PBEsol+DMFT run on Ti4CO(110) slab (I41md, tetragonal), 4.9 Å thick film finished: maximum long-time d-shell magnetic moment in the paramagnetic phase = 0.420 μB, instantaneous d-shell moment (maximum over sites) = 1.630 μB, mass enhancement factor = 1.335
DFT-r2SCAN run on YNb2Si2 (I4/mmm, tetragonal) finished: Y 4d PDOS at E_F (states/eV/Y atom) = 0.50, Nb 4d PDOS at E_F (states/eV/Nb atom) = 0.45, Si 3p PDOS at E_F (states/eV/Si atom) = 0.069
DFT-r2SCAN run on Zr2CoPdCu2In2 (P-4m2, tetragonal) finished: logarithmic volume derivative of the magnetic moment = 0.88, bulk modulus B = 135 GPa
DFT-HSE06 run on In8BiSb (P-3m1, trigonal), 1/1 superlattice (remark: doubtful: it includes the strain energy of another functional's geometry) finished: formation energy from the elements = 0.03 eV/atom